Compound, Symmetry, Method, Result
"Pmmn Cu3Al(001) on P-3m1 TiTe2(0001), fit 2", -, r²SCAN+rVV10, interface separation energy 0.841 J/m²; shortest interfacial contact distance 2.51 angstrom; contact potential V_c -0.198 eV
Co2Sn3Te3, R-3, r²SCAN, hole effective mass in the ab plane 0.23 m_0; effective hole mass along the crystallographic c axis 0.22 m_0
Cd3IrAu2, P4/mmm, GGA-PBEsol, lowest zone-center optical phonon frequency (negative if imaginary) 46.99 cm^-1
MgCu4Si2, R-3m, r²SCAN, Cu 3d PDOS at E_F (states/eV/Cu atom) 0.13; Si 3p PDOS at E_F (states/eV/Si atom) 0.59